When Bi1 Na4 Np3 S8 [No. 166] is calculated with r²SCAN, the μ0M is 0.36 T.

When the (100) surface of SnB4O7 [Pmn21] (ending in B over 2 O, from the bulk band edges) is calculated with HSE06, the E_vac − E_CBM is 2.59 eV.

When Si6 Ta5 V5 [No. 38] is calculated with r²SCAN, the maximum ρλ over the transport axes is 45.6 ×10⁻¹⁶ Ω m² and the spin polarization P of the electric current is -22 %.

When As2 La1 Mn1 [No. 139] is calculated with r2SCAN + SOC, the magnetocrystalline anisotropy constant is 0.60 MJ/m³ and the magnetocrystalline energy is 0.34 meV per magnetic atom.

We ran r²SCAN on Y6PtS4 [Cmcm] and found that its calculated band gap is 0.00 eV.

We ran r²SCAN on Ba1 P4 Pd2 [No. 139] and found that its bare Drude plasma energy is 2.92 eV, its smallest principal value of unscreened ħω_p is 2.54 eV, its energy of the lowest-lying plasmon is 14.06 eV, its solar absorptance of an opaque sample is 57 %, its visible transmittance T_vis at a film thickness of 10 nm is 40 % and its spectral extent of optical hyperbolicity is 0.00 eV.

When Ni_Ta in K1 Na1 O5 Sm1 Ta1 [No. 129] is calculated with r2SCAN with HSE06 band edges (remark: further charges may be stable; 4f levels left out), the (-/0) level relative to the valence band maximum is 1.45 eV, the (-/0) level's depth below the conduction band minimum is 3.63 eV, the (2-/-) level relative to the valence band maximum is 2.72 eV, the (2-/-) level's depth below the conduction band minimum is 2.35 eV, the (3-/2-) level relative to the valence band maximum is 3.90 eV and the (3-/2-) level's depth below the conduction band minimum is 1.17 eV.

When La2RuCu3 [Cm] is calculated with r²SCAN, the modulus of rigidity (G) is 15.3 GPa, the Young's modulus is 42.6 GPa, the Poisson's ratio ν is 0.39, the density ρ is 7.94 g/cm3, the bulk modulus under hydrostatic loading is 54.2 GPa and the universal elastic anisotropy (AU) is 2.5.

We ran r²SCAN on Pt3 Tm1 [No. 221] and found that its average net Bader charge per Tm atom is 1.74 e and its average net Bader charge per Pt atom is -0.58 e.

We ran HSE06 on Cu1 Gd1 Pb1 Se3 [No. 63] and found that its calculated band gap is 2.03 eV.

When Cr8 F48 Hf7 Mo1 [No. 139] is calculated with r2SCAN+U (remark: the magnetic order is undecided), the total magnetic moment per atom is 0.05 Bohr magnetons per atom.

When TiAs [P63/mmc] (no spin) is calculated with r²SCAN, the density ρ is 5.90 g/cm3, the atomization energy per atom is 4.84 eV per atom and the total DOS at the Fermi energy is 0.468 per eV per atom.

We ran r2SCAN + SOC on mobile holes (h⁺) in Ge1 In1 Se3 [No. 162] (remark: The undoped crystal's own electrons and holes change the coefficient by 10 μV/K or more up to 10¹⁸ per cm³ at 900 K, and the second set's often at heavier doping and lower temperature too. Those values hang on the gap, and on giving electrons and holes the same relaxation time. r2SCAN usually makes a gap too narrow. HSE06 gives these bands a gap of 1.38 eV) and found that its peak thermoelectric power factor per relaxation time at room temperature is 16 ×10¹⁰ W/(m K² s), its peak thermoelectric power factor per relaxation time at 600 K is 33 ×10¹⁰ W/(m K² s) and its peak thermoelectric power factor per relaxation time at 900 K is 47 ×10¹⁰ W/(m K² s).

When a neutral Rb vacancy (next to 2 Br, 3 Cl and 1 H) in Rb4HCl2Br [P2/m] (32-atom cell) is calculated with r²SCAN, the net spin magnetic moment per cell is 1 μ_B.

We ran r²SCAN on RbAlTi3O8 [Cm] and found that its energy above the convex hull is 21 meV per atom, its atomization energy per atom is 6.35 eV per atom and its density ρ is 4.28 g/cm3.

We ran r²SCAN on NbRu2Mo3 [Amm2] and found that its density of electronic states g(E) within roughly 0.2 eV on either side of the Fermi level is 0.768 states/eV per atom, its direction-averaged Drude plasma frequency is 4.580 eV and its direction-averaged ρλ is 10.09 10⁻¹⁶ Ω m².

When BaAgPuS3 [Cmcm] is calculated with r2SCAN+rVV10, the Vzz(Ag) is -3.15 ×10²¹ V/m², the EFG asymmetry (Ag) is 0.84, the Vzz(Ba) is -0.62 ×10²¹ V/m², the EFG asymmetry (Ba) is 0.92, the modulus of the barium nuclear quadrupole coupling e²Qq/h is 3.52 MHz and the highest Ba NQR frequency is 1.99 MHz.

When Ag1 Ge2 Pd1 Sr1 [No. 119] is calculated with r²SCAN, the elastic stiffness C11 is 135 GPa, the elastic stiffness C12 is 36.3 GPa, the elastic stiffness C13 is 65.3 GPa, the elastic stiffness C33 is 124 GPa, the elastic stiffness C44 is 40.3 GPa and the elastic stiffness C66 is 25.5 GPa.

When defect stannite ZnIn2Se4 [No. 121] is calculated with r2SCAN+rVV10 and r2SCAN, the mean energy of the longitudinal polar phonons is 24 meV.

When B2 Ba2 O5 [No. 71] is calculated with HSE06, the calculated Eg (direct) is 4.55 eV and the calculated E_gap with SO coupling is 4.55 eV.

We ran r²SCAN on lacunar spinel V4GaS8 [No. 216] (-1.5% biaxial strain in the (001) plane) and found that its density ρ is 4.007 g/cm3, its mean NN distance is 2.259 Å, its minimum first-shell coordination distance d_min of Ga is 2.262 Å, its longest Ga bond length in the first coordination shell is 2.262 Å and its ε⊥ (normal to the (001) plane) is 1.223 %.

When Ga1 O4 Sb1 [No. 65] (at 300 K) is calculated with r²SCAN, the κph ∥ a is 37 W/m·K, the phonon thermal conductivity along b is 19 W/m·K and the lattice part of the thermal conductivity along c is 44 W/m·K.

When orthorhombic SrZrO3(001) covered by cubic PtAl(110) is calculated with r2SCAN+rVV10, the shortest nearest-neighbour distance across the interface is 1.74 Å and the interface dipole potential step ΔV is 1.76 eV.

When H7 La1 Mg2 [No. 92] is calculated with r²SCAN, the modulus of rigidity (G) is 48 GPa and the Young's modulus is 116 GPa.

We ran HSE06 on Vac_O in Ca2 Cl1 O4 V1 [No. 57] (site 8e at 0.46 0.23 0.62) (remark: further charges may be stable) and found that its (+/2+) level relative to the valence band maximum is 2.43 eV, its (+/2+) level's depth below the conduction band minimum is 2.50 eV, its (0/+) level relative to the valence band maximum is 3.35 eV and its (0/+) level's depth below the conduction band minimum is 1.58 eV.

We ran r2SCAN+rVV10 on K2Sc2TeS6 [C2/m] and found that its elastic stiffness C46 is 8.4 GPa.

When Nb1 Pt1 Ru2 [No. 123] is calculated with r²SCAN, the total DOS at the Fermi energy calculated with SOC is 0.69 per eV per atom and the cohesive energy per atom with spin-orbit coupling (SOC) is 6.37 eV per atom.

When Dy6ReO12 [P21/c] is calculated with PBEsol, the bulk modulus is 149 GPa.

We ran r²SCAN on Ag6 Ba1 Y5 [No. 65] and found that its ε′(633 nm) is -2.8 and its absorptive part ε2 of the complex permittivity for 633 nm light is 6.6.

When Sb_Sn (12-fold site) in Sn4 Ti6 Zr1 [No. 12] (1 in 12) is calculated with AM05 (remark: doubtful: it includes the strain energy of another functional's geometry), the ΔE_sub is -0.40 eV.

When AgMoF6 [P-1] is calculated with r2SCAN+U, the calculated band gap is 1.12 eV.

When Ca2 Ir2 Pa1 [No. 15] is calculated with r²SCAN, the average net Bader charge per Ca atom is 1.34 e, the average net Bader charge per Pa atom is 1.13 e and the average net Bader charge per Ir atom is -1.91 e.